First-principles data

Within EAM (force field), intermetallic Co2PtNi (Cmmm) is found to have a cell volume of 94.06 Å³, a number of atoms in the cell of 8 and a volume per atom of 11.76 Å³. intermetallic ScSn4 (Cmcm) was studied in r2SCAN meta-GGA, where its cell volume equals 508.8 Å³ and its number of formula units Z equals 4. the cadmium rhodium silicide CdRhSi2 (P4/nmm) was studied in r2SCAN meta-GGA, where its cell volume (8 atoms) equals 128.3 Å³. Within r2SCAN+rVV10, Bi3SbTe6 (R-3m) is found to have a cell volume (hexagonal axes, Z = 6) of 2071 Å³. Within GGA-PBEsol, intermetallic Fe5PtNi6 (Cmmm) is found to have a cell volume (24 atoms) of 268.4 Å³. Within DFT-LDA, the copper zirconium antimonide CuZr2Sb3 (P-4m2) is found to have a cell volume of 126.6 Å³ and a number of formula units Z of 1. Within PET-MAD-S 1.6 (machine-learned potential), intermetallic KBa6Sc (P-6m2) is found to have a cell volume (8 atoms) of 444.6 Å³. TlGaSiTe4 (I-4) was studied in r2SCAN meta-GGA, where its cell volume equals 500.9 Å³, its number of atoms in the cell equals 14 and its volume per atom equals 35.78 Å³. Within vdW-DF2, CuCNTe (P63mc) is found to have a cell volume of 208.3 Å³, a number of atoms in the cell of 8 and a volume per atom of 26.04 Å³. Within MACE-MPA-0 (machine-learned potential), the manganese indium vanadium oxide MnInV2O8 (C2/m) is found to have a cell volume (24 atoms) of 324.6 Å³. Within HSE06 hybrid DFT, elpasolite LaLiCs2Cl6 (Fm-3m) is found to have a cell volume (40 atoms) of 1254 Å³. MgZnO2 (Pmn21) was studied in GGA-PBE, where its cell volume (8 atoms) equals 98.04 Å³.